Computed values

r2SCAN+U+rVV10 gives CoMgBr<sub>4</sub> (space group C2/m) a critical temperature for antiferromagnetic order of 2.9 K, a mean-field transition temperature T<sub>MF</sub> of 10 K and a Curie–Weiss temperature of -4.6 K.

r2SCAN+U+rVV10 predicts that FeSb<sub>2</sub>F<sub>12</sub> (space group P-1) has a critical temperature for antiferromagnetic order of 2.0 K, a mean-field transition temperature T<sub>MF</sub> of 4.8 K, a Curie–Weiss temperature of -5.7 K, an energy span of the magnon dispersion of 0.68 meV, a highest magnon speed of 0.50 km/s and a spin-wave velocity along the slowest direction of 0.03 km/s.